First-principles data

| Compound | Symmetry | System | Functional | Remark | Result |
|---|---|---|---|---|---|
| TiTa₃O₆ | R3̄ | T = 600 K | r2SCAN+U | - | κL along a in a single 100 nm grain 2.8 W m-1 K-1; intragrain lattice thermal conductivity along b for a grain size of 100 nm 2.8 W m-1 K-1; κL along c in a single 100 nm grain 3.6 W m-1 K-1 |
| Ca₂Mg₂Al₁₅ | R3̄m | - | r2SCAN | metallic, and in good metals electrons carry most of the heat | ratio of bulk modulus to shear modulus 2.33; longitudinal wave velocity 6.58 km s⁻¹; shear sound velocity 3.44 km s⁻¹; average sound velocity 3.85 km s⁻¹; Debye characteristic temperature 431 K; amorphous limit of the lattice thermal conductivity 1.1 W m-1 K-1 |
| MgGeTeO₆ | P3̄1c | point defect Co(Mg) | r2SCAN with HSE06 band edges | - | ZPL position for electron capture by a center of charge +1 3.06 eV; lattice relaxation energy for electron capture by the +1 charge state 0.66 eV; mean phonon energy of the q → q − 1 electron-capture transition with q = +1 77 meV; lower bound on the Huang–Rhys factor S for electron capture in charge state +1 8.6; emission peak energy for radiative electron capture in charge state +1 2.39 eV |
| LuNiC₂ | P4/nmm | lattice parameters set to ScNiC₂ values | HSE06 | - | calculated bandgap 0.0 eV |
| GaAl₃Sb₃As | Pmm2 | (100)-plane biaxial strain: +1.5% | BEEF-vdW | - | V/N 29 Å3/atom |
| BaRhInSn | R3m | - | r2SCAN | - | D(EF) with spin-orbit interaction 0.60 per eV per atom |
| MgPt₆Bi | P4/mmm | - | r2SCAN | - | interband ε2 at 3 eV 21; interband ε2 at 5 eV 6.6 |
| Sr₂NF | R3m | - | r2SCAN | - | ab-plane hole mass 4.0 m_e |